Q: What does r2SCAN+U give for triclinic Mn3Ti3Sb2O16 (space group P1)?
A: The magnetic Curie temperature is 28 K, the mean-field transition temperature TMF is 73 K, the Weiss temperature θW is 57 K, the width of the magnon spectrum is 21 meV, the spin-wave stiffness coefficient is 18 meV Å² and the magnetic exchange stiffness (Aex) is 0.29 pJ/m.

Task: estimate the r2SCAN result for monoclinic K2TlCu2Cl6 (space group C2/m).
Answer: magnetic Curie temperature 27 K, mean-field transition temperature TMF 52 K, Weiss temperature θW 52 K and width of the magnon spectrum 106 meV

Q: What does r2SCAN give for Ba3SrRh2O9 (space group P-3m1)?
A: The magnetic Curie temperature is 259 K, the mean-field transition temperature TMF is 560 K, the Weiss temperature θW is 560 K and the width of the magnon spectrum is 287 meV.

Q: What does r2SCAN give for quadruple perovskite CaCu3Mn4O12 (space group Im-3)?
A: The magnetic Curie temperature is 202 K, the mean-field transition temperature TMF is 291 K, the Weiss temperature θW is -268 K and the width of the magnon spectrum is 259 meV.
As measured, it has a Curie temperature of 355 K (A-site-ordered perovskite).

Q: What does r2SCAN+rVV10 give for orthorhombic Cr2SeSCl2 (space group Pmm2)?
A: The magnetic Curie temperature is 154 K, the mean-field transition temperature TMF is 311 K, the Weiss temperature θW is 311 K and the width of the magnon spectrum is 77 meV.

Task: estimate the r2SCAN result for Y12Co6Sb (space group Im-3).
Answer: magnetic Curie temperature 205 K, mean-field transition temperature TMF 350 K and Weiss temperature θW 350 K

Task: estimate the r2SCAN+U result for tetragonal Li6CrO5Br (space group I-4m2).
Answer: magnetic Curie temperature 1.6 K, mean-field transition temperature TMF 2.4 K, Weiss temperature θW 2.4 K, width of the magnon spectrum 2.7 meV, spin-wave stiffness coefficient 4.5 meV Å² and magnetic exchange stiffness (Aex) 0.01 pJ/m

Task: estimate the r2SCAN+U result for monoclinic Ni3Se4O10Cl2 (space group C2/m).
Answer: magnetic Curie temperature 10 K, mean-field transition temperature TMF 17 K, Weiss temperature θW -1.9 K, width of the magnon spectrum 7.9 meV, spin-wave stiffness coefficient 29 meV Å² and magnetic exchange stiffness (Aex) 0.08 pJ/m

Task: estimate the r2SCAN result for cubic Mg6GaO8 (space group Fm-3m).
Answer: magnetic Curie temperature 128 K, mean-field transition temperature TMF 178 K, Weiss temperature θW 178 K and width of the magnon spectrum 754 meV

Task: estimate the r2SCAN+U result for tetragonal CrTiSnO6 (space group P4_2nm).
Answer: magnetic Curie temperature 7.3 K, mean-field transition temperature TMF 10 K, Weiss temperature θW 10 K, width of the magnon spectrum 4.7 meV, spin-wave stiffness coefficient 14 meV Å² and magnetic exchange stiffness (Aex) 0.11 pJ/m

Q: What does r2SCAN give for Ba3Mn2WO9 (space group P-3m1)?
A: The magnetic Curie temperature is 370 K, the mean-field transition temperature TMF is 754 K, the Weiss temperature θW is 754 K and the width of the magnon spectrum is 195 meV.

Q: What does r2SCAN+U give for Mg2Mn3O8 (space group R-3m)?
A: The magnetic Curie temperature is 36 K, the mean-field transition temperature TMF is 91 K, the Weiss temperature θW is 91 K, the width of the magnon spectrum is 31 meV, the spin-wave stiffness coefficient is 7.9 meV Å² and the magnetic exchange stiffness (Aex) is 0.22 pJ/m.

Q: What does r2SCAN+U+rVV10 give for rhombohedral Cs2NiMnBr6 (space group R-3m)?
A: The magnetic Curie temperature is 137 K, the mean-field transition temperature TMF is 276 K, the Weiss temperature θW is -160 K, the width of the magnon spectrum is 103 meV, the spin-wave stiffness coefficient is 209 meV Å² and the magnetic exchange stiffness (Aex) is 0.83 pJ/m.

Task: estimate the r2SCAN result for cubic VCrRuSi (space group F-43m).
Answer: magnetic Curie temperature 879 K, mean-field transition temperature TMF 1240 K, Weiss temperature θW -1040 K and width of the magnon spectrum 1140 meV

Q: What does r2SCAN give for orthorhombic V5Co (space group Cmmm)?
A: The magnetic Curie temperature is 180 K, the mean-field transition temperature TMF is 248 K, the Weiss temperature θW is 151 K and the width of the magnon spectrum is 221 meV.

Task: estimate the r2SCAN result for trigonal Rb3AgMn2Cl9 (space group P-3m1).
Answer: magnetic Curie temperature 331 K, mean-field transition temperature TMF 419 K, Weiss temperature θW 419 K and width of the magnon spectrum 72 meV

Task: estimate the r2SCAN result for orthorhombic TiV3Ru4 (space group Pmmm).
Answer: magnetic Curie temperature 324 K, mean-field transition temperature TMF 379 K, Weiss temperature θW 378 K and width of the magnon spectrum 517 meV

Task: estimate the r2SCAN+U result for trigonal RbCr(SO4)2 (space group P-3).
Answer: magnetic Curie temperature 3.7 K, mean-field transition temperature TMF 7.7 K, Weiss temperature θW 7.7 K and width of the magnon spectrum 2.0 meV

Q: What does r2SCAN+U give for trigonal BaNi2F6 (space group P-31m)?
A: The magnetic Curie temperature is 0.56 K, the mean-field transition temperature TMF is 2.1 K, the Weiss temperature θW is 2.1 K and the width of the magnon spectrum is 1.3 meV.

Task: estimate the r2SCAN result for rhombohedral ScZrVNi3 (space group R3m).
Answer: magnetic Curie temperature 107 K, mean-field transition temperature TMF 126 K, Weiss temperature θW 126 K and width of the magnon spectrum 69 meV

Task: estimate the r2SCAN+U+rVV10 result for monoclinic VHBr4 (space group C2/c).
Answer: magnetic Curie temperature 11 K, mean-field transition temperature TMF 77 K, Weiss temperature θW 77 K and width of the magnon spectrum 41 meV

Q: What does r2SCAN+U+rVV10 give for monoclinic CrVI6 (space group C2/c)?
A: The magnetic Curie temperature is 73 K, the mean-field transition temperature TMF is 126 K, the Weiss temperature θW is 120 K, the width of the magnon spectrum is 47 meV, the spin-wave stiffness coefficient is 78 meV Å² and the magnetic exchange stiffness (Aex) is 0.56 pJ/m.

Q: What does r2SCAN give for orthorhombic Zr5Fe6Al (space group Immm)?
A: The magnetic Curie temperature is 781 K, the mean-field transition temperature TMF is 1060 K and the Weiss temperature θW is 1060 K.

Q: What does r2SCAN+U+rVV10 give for trigonal RbSnVCl6 (space group P312)?
A: The magnetic Curie temperature is 12 K, the mean-field transition temperature TMF is 26 K, the Weiss temperature θW is 26 K and the width of the magnon spectrum is 10 meV.